RhCo6Pt (P-6m2) was studied in PBEsol, where its transverse wave speed cT in a polycrystalline solid equals 3.022 km s⁻¹ and its Debye temperature derived from elastic moduli equals 445.5 K. Within PET-OMAD-S (machine-learned potential), cubic Nb6RhPt intermetallic (Pm-3, no. 200) is found to have a transverse wave speed cT in a polycrystalline solid of 2.658 km s⁻¹ and a Debye temperature derived from elastic moduli of 346.3 K.